crystal	space group	case	theory	remark	result
Y2TaPd9	P4/mmm	-	r2SCAN	-	bulk modulus K 160 GPa
Sr6RhGa2	P-62m	-	r2SCAN	-	ρλ figure of merit along the worst transport axis 80.0 ×10⁻¹⁶ Ω m²
AuIr4Nb5	P4/mmm, No. 123	-	r2SCAN	-	partial DOS of Nb 4d states at EF per eV and Nb atom 0.98; partial DOS of Ir 5d states at EF per eV and Ir atom 0.40; partial DOS of Au 5d states at EF per eV and Au atom 0.14
Ga5AgSe8	C2, No. 5	-	r2SCAN	-	pressure derivative of the band gap 31.3 meV/GPa; calculated derivative of the band gap with respect to ln V -1.27 eV; calculated derivative of the smallest direct gap with respect to ln V -1.27 eV; hydrostatic bulk modulus 40.5 GPa
ordered Sc0.375In0.375Ga0.25N	Cm, No. 8	neutral gallium-on-indium antisite (site 3 of 3), 48-atom simulation cell	DSH	-	calculated maximum bandgap in the neighbourhood of the Fermi energy 2.477 eV; calculated gap between the highest occupied and lowest unoccupied levels 2.477 eV
Sc2MnCo3	P63/mmc	-	r2SCAN	-	partial DOS of Sc 3d states at EF per eV and Sc atom 0.37; partial DOS of Mn 3d states at EF per eV and Mn atom 0.51; partial DOS of Co 3d states at EF per eV and Co atom 0.69
In2Mg3Sc3	Amm2, No. 38	-	r2SCAN	-	nearest-neighbour bond length d(Sc–In) 3.11 Å; Mg–Mg nearest-neighbor distance 3.13 Å
ScTiCu4Sn2	P4/mmm	-	r2SCAN	-	net magnetization 0.00 μB/atom
RhRuBaGe2	I-4m2, No. 119	-	r2SCAN	-	G 48.5 GPa; E-modulus 118 GPa; ν 0.22; calculated density 7.64 g/cm^3; hydrostatic bulk modulus 61.8 GPa; elastic anisotropy (universal index) 0.98
Bi2TeSe2	R3m, No. 160	CB electrons	HSE06 with spin–orbit coupling	-	Seebeck coefficient S at T = 600 K and doping concentration 1e+19 cm⁻³ -128 μV K⁻¹; Seebeck coefficient S at T = 600 K and doping concentration 1e+20 cm⁻³ -81 μV K⁻¹
Zn12Au6Mn	R-3, No. 148	-	r2SCAN	-	number of electrons in occupied 3d states per Mn atom 5.7; occupied Mn 3d band centre relative to EF -3.22 eV; number of electrons in occupied 5d states per Au atom 9.8; occupied Au 5d band centre relative to EF -5.35 eV; number of electrons in occupied 3d states per Zn atom 10; occupied Zn 3d band centre relative to EF -7.82 eV
In2F3	C2/m	-	r2SCAN shifted to the HSE06 gap	-	calculated offset of the absorption onset above the band gap 0.96 eV; direct-transition absorption onset at α = 10 × 10⁴ cm⁻¹ 2.95 eV; α_dir(589 nm) 0.00 per μm; maximum theoretical PV efficiency for a 0.5-micrometer-thick absorber (direct absorption only) 5.4 %
amorphous Co40Fe29B26Ta5	-	-	r2SCAN	a learned potential made the glass	harmonic cV at 500 K 0.451 J/(g K); harmonic cV at 600 K 0.460 J/(g K)
cubic AlP(110) covered by hexagonal BN(0001)	-	-	r2SCAN+rVV10 with HSE06 band edges	-	valence band discontinuity ΔEv (positive if higher in BN) -0.84 eV; conduction band discontinuity ΔEc (positive if higher in BN) 2.41 eV
AgYSrTe2Se	Cmcm, No. 63	-	r2SCAN+rVV10	-	G 26.4 GPa; E-modulus 66.7 GPa; ν 0.26; calculated density 6.00 g/cm^3; hydrostatic bulk modulus 47.1 GPa; elastic anisotropy (universal index) 0.15
C20H20S2	P-1, No. 2	under an applied pressure of 1 GPa	HSE06+D3	-	d_max from C to its first coordination shell 1.498 Å; change in cell volume -7.685 %
ordered Cd0.5Zn0.5Se	P-4m2, No. 115	(112) facet, Se-terminated, with CdZn beneath	r2SCAN+rVV10	-	mean in-plane tensile surface stress 0.4 N/m
Ni3Co3Ru2Ta2Ti2	Cm, No. 8	-	r2SCAN+rVV10	doubtful: it includes the strain energy of another functional's geometry	E_f -0.19 eV per atom
RuP3	P-1, No. 2	CB electrons	r2SCAN with spin–orbit coupling	The undoped crystal's own electrons and holes change the coefficient by 10 μV/K or more up to 10¹⁸ per cm³ at 900 K, and the second set's often at heavier doping and lower temperature too. Those values hang on the gap, and on giving electrons and holes the same relaxation time. r2SCAN usually makes a gap too narrow. HSE06 gives these bands a gap of 1.91 eV	Seebeck coefficient S at T = 900 K and doping concentration 1e+18 cm⁻³ -648 μV K⁻¹; Seebeck coefficient S at T = 900 K and doping concentration 1e+19 cm⁻³ -502 μV K⁻¹; Seebeck coefficient S at T = 900 K and doping concentration 1e+20 cm⁻³ -307 μV K⁻¹; Seebeck coefficient S at T = 900 K and doping concentration 1e+21 cm⁻³ -127 μV K⁻¹
amorphous Si0.67Li0.33O1.505	-	-	r2SCAN+rVV10	a learned potential made the glass	mass density (ρ) 2.35 g/cm^3
AuZr3Hf3Sb2	P-62m, No. 189	-	r2SCAN	-	Fermi-level density of states g(EF) in the presence of SOC 0.54 per eV per atom
TiCu5Ag3	Imm2	-	r2SCAN	doubtful: the cell and its end members may not have kept one structure	excess enthalpy over a mechanical mixture of I4/mmm TiCu8 and I4/mmm TiAg8 91.56 meV/atom
amorphous Si0.7P0.16Mg0.14O1.94	-	-	r2SCAN+rVV10	a learned potential made the glass	high-frequency dielectric constant ε∞ 2.26; εs 4.82
pyrite-type NiS2	Pa-3	double counting: fixed, bands: r2scan, kelvin: 600	r2SCAN+DMFT at 600 K with a fixed double counting	-	percentage of magnetic-ion-derived states at the poorer edge of the DMFT gap Eg, reported as 0 if Eg is zero or set by a wide band 0.00 %
Ru2LaSiAs	I4mm, No. 107	+0.5% (001) biaxial strain	r2SCAN	-	strain perpendicular to the (001) plane -0.481 %
GaInSr2Te5	Cmc2_1, No. 36	-	r2SCAN+rVV10	-	electron density-of-states effective mass 0.49 m₀; Nc at 300 K 8.6e+18 cm⁻³; CB1–CB2 separation 0.26 eV; mh 0.91 m₀; valence-band density-of-states effective mass 1.2 m₀; valence-band effective DOS at 300 K 3.3e+19 cm⁻³
Ge2H2Cl4	P21/c	-	rVV10	-	calculated VBM–CBM gap 3.54 eV
chalcopyrite ZnGeP2	I-42d, No. 122	absolute temperature 600 K	r2SCAN	-	frequency ω at which the normalized cumulative κL reaches 50% 58 cm-1; frequency ω at which the normalized cumulative κL reaches 90% 112 cm-1
zircon-type ScPO4	-	substitutional zirconium on the scandium site	HSE06	-	transition level ε(0/+) measured from the VBM 5.56 eV; transition level ε(0/+) measured down from the CBM 1.13 eV
YZnSn2	P4/nmm	-0.5% biaxial strain in the (001) plane	HSE06	-	calculated VBM–CBM gap 0.00 eV
TaTi2O6	P4_2nm, No. 102	-	r2SCAN+U shifted to the HSE06 gap	-	calculated offset of the absorption onset above the band gap 0.36 eV; direct-transition absorption onset at α = 10 × 10⁴ cm⁻¹ 2.15 eV; maximum theoretical PV efficiency for a 0.5-micrometer-thick absorber (direct absorption only) 18.0 %
Cd2TeO5	C2/c, No. 15	-	r2SCAN	-	G 37 GPa; E-modulus 101 GPa